At the r²SCAN+rVV10 level, C$_{14}$H$_{15}$N$_3$O (P2$_1$) shows an energy offset between the first and second valence bands of 0.00 eV. According to r²SCAN+rVV10, C$_4$H$_4$ClN$_3$ (Cmce) has an energy offset between the first and second valence bands of 0.00 eV. At the r²SCAN level, Rb$_3$NiH$_5$ (P4/mbm) shows an energy offset between the first and second valence bands of 0.00 eV. At the r²SCAN+rVV10 level, Ga$_2$Te$_2$S (Imm2) shows an energy offset between the first and second valence bands of 0.06 eV. At the r²SCAN+rVV10 level, RbAc2PaS6 (R3) shows an energy offset between the first and second valence bands of 0.11 eV. At the r²SCAN level, B3Ca4ErO10 (Cm) shows an energy offset between the first and second valence bands of 0.13 eV. At the r²SCAN level, Ba$_3$AgBiO$_6$ (R$\bar{3}$c) shows an energy offset between the first and second valence bands of 0.00 eV. At the r²SCAN level, K$_2$Os(NO)(NO$_2$)$_2$Cl$_3$ (P2$_1$/m) shows an energy offset between the first and second valence bands of 0.00 eV. At the r²SCAN level, Zn2Ge3O8 (C2/m) shows an energy offset between the first and second valence bands of 0.53 eV. According to r²SCAN+rVV10, thallium tin trichloride (TlSnCl$_3$) (R$\bar{3}$) has an energy offset between the first and second valence bands of 0.24 eV. According to r²SCAN, AgBiO$_2$ (C2/m) has an energy offset between the first and second valence bands of 0.01 eV. At the r²SCAN level, Mg$_2$GeS$_4$ (I$\bar{4}$2m) shows an energy offset between the first and second valence bands of 0.25 eV. At the r²SCAN level, RbBiO$_2$ (C2/c) shows an energy offset between the first and second valence bands of 0.66 eV. According to r²SCAN+U, AlWO$_4$ (C2/m) has an energy offset between the first and second valence bands of 0.72 eV. At the r²SCAN+rVV10 level, FrGaSe$_2$ (C2/c) shows an energy offset between the first and second valence bands of 0.08 eV. According to r²SCAN+rVV10, C$_5$H$_5$Cl$_2$Ru (C2/c) has an energy offset between the first and second valence bands of 0.00 eV. According to r²SCAN, Y2SnF8 (C2/m) has an energy offset between the first and second valence bands of 2.56 eV. At the r²SCAN level, Na$_2$CaHf$_3$O$_8$ (R3m) shows an energy offset between the first and second valence bands of 0.01 eV. At the r²SCAN+rVV10 level, BaCuScTeS$_2$ (Cmcm) shows an energy offset between the first and second valence bands of 0.24 eV. According to r²SCAN+rVV10, C$_7$H$_7$NO$_5$S (P$\bar{1}$) has an energy offset between the first and second valence bands of 0.02 eV. According to r²SCAN, AcZn$_2$PN$_4$ (I$\bar{4}$2m) has an energy offset between the first and second valence bands of 1.00 eV. At the r²SCAN+rVV10 level, C$_8$H$_8$Br$_2$ (P2$_1$/c) shows an energy offset between the first and second valence bands of 0.00 eV. According to r²SCAN, CsLi$_2$(OH)$_3$ (P2$_1$/m) has an energy offset between the first and second valence bands of 0.00 eV. According to r²SCAN+rVV10, RbTl$_2$HCl$_4$ (Fmm2) has an energy offset between the first and second valence bands of 0.00 eV. At the r²SCAN+rVV10 level, uzonite (tetraarsenic pentasulfide) shows an energy offset between the first and second valence bands of 0.00 eV. According to r²SCAN, Nd$_2$MgSnO$_6$ (P2$_1$/c) has an energy offset between the first and second valence bands of 0.00 eV. According to r²SCAN+rVV10, CsRb$_2$TaPo$_4$ (I$\bar{4}$2m) has an energy offset between the first and second valence bands of 0.07 eV. According to r²SCAN, thallium metaphosphate (TlPO$_3$) (P$\bar{4}$2$_1$c) has an energy offset between the first and second valence bands of 0.00 eV. According to r²SCAN, MgZn2SeO6 (C2/c) has an energy offset between the first and second valence bands of 0.00 eV. According to r²SCAN+rVV10, C20H14F4O4 (P-1) has an energy offset between the first and second valence bands of 0.02 eV. According to r²SCAN, Ca$_4$Nb$_2$O$_9$ (P2$_1$/c) has an energy offset between the first and second valence bands of 0.00 eV. At the r²SCAN+rVV10 level, CsBa$_2$PaS$_5$ (Immm) shows an energy offset between the first and second valence bands of 0.25 eV.